Within r²SCAN, the (101) surface of YCoGa [Pnma] is found to have an adsorption energy of whole N2 in r2SCAN of -1.42 eV.